amorphous SiO2, Pt on Si's site, mean over sites by r²SCAN (remark: the same calculation in HSE06 failed its lab check; a learned potential made the glass) => transition level above valence band (+1/0) 0.60 eV, transition level above valence band (0/-1) 2.79 eV, transition level above valence band (-1/-2) 4.48 eV
α-magnesium silver antimonide, Ag self-interstitial by DD-RSH-CAM => transition level above valence band (+1/0) 0.15 eV, transition level below conduction band (+1/0) 0.00 eV